Hf4PtSe6Te4 [P3m1, No. 156] | r2SCAN+rVV10 | unit-cell volume: 402.4 Å³ | number of atoms in the cell: 15
zinc blende GaSb [F-43m, No. 216] | GGA-PBE | unit cell volume: 242.3 Å³ | number of atoms in the cell: 8
EuHg2 [P6/mmm, No. 191] | r²SCAN | volume of the unit cell: 80.01 Å³ | number of formula units Z: 1
MgMn2Pt4Sn [Cmmm, No. 65] | GGA-PBE | unit cell volume: 254.9 Å³ | number of formula units Z: 2